First-principles data

Within r2SCAN meta-GGA, Li2FeTe2 (space group C2/m) is found to have a theoretical density of 4.77 g/cm³ and a cohesive energy (E_coh) of 3.05 eV/atom. Within r2SCAN meta-GGA, C18H12N6O4Zn (space group C2) is found to have a powder SHG coefficient of 0.96 pm/V, a largest nonlinear optical coefficient d with fundamental and second harmonic polarised in the same direction of 1.68 pm/V and a Miller's delta of 0.145 pm/V. Within r2SCAN+rVV10, C10H8CuN2O6PV (space group P-1) is found to have a H–C nearest-neighbor distance of 1.08 Å, a N–C nearest-neighbor distance of 1.33 Å, a P–O nearest-neighbor distance of 1.51 Å, a V–O nearest-neighbor distance of 1.61 Å and a Cu–O nearest-neighbor distance of 1.93 Å. Ge on the Y site in melt-quenched amorphous Y–O (40 at.% Y and 60 at.% O) was studied in HSE06 hybrid DFT (remark: this method failed its lab check; a learned potential made the glass), where its site-to-site spread (1σ) of the (+1/0) transition level above the valence band maximum equals 0.27 eV, its site-to-site spread (1σ) of the (0/-1) transition level above the valence band maximum equals 0.39 eV and its site-to-site spread (1σ) of the (+1/-1) transition level above the valence band maximum equals 0.22 eV. SrTe2 (space group Pnma) was studied in r2SCAN+rVV10, where its hull distance equals 33 meV/atom, its cohesive energy (E_coh) equals 3.64 eV/atom, its theoretical density equals 5.76 g/cm³ and its ΔEf with SOC equals -1.322 eV/atom. Within r2SCAN+SOC, Ba5Ga (space group P4/mmm) is found to have an average volume per atom of 54.7 A^3/atom. Within r2SCAN+rVV10, BiCuS2 (space group R-3m) is found to have a size of the Cu NMR quadrupolar coupling CQ of 49.8 MHz, a Cu NQR frequency ν_NQR (highest line) of 24.9 MHz, an electric field gradient Vzz at S of 0.49 ×10²¹ V/m², a sulfur electric field gradient (EFG) asymmetry parameter of 0.00, a size of the S NMR quadrupolar coupling CQ of 0.816 MHz and a S NQR frequency ν_NQR (highest line) of 0.408 MHz. Within r2SCAN with HSE06 band edges, the a-ZrO2–crystalline Ir3Ta interface, with 2 interfacial O atoms per nm² (remark: a learned potential made the glass; doubtful) is found to have a p-type SBH of 2.996 eV.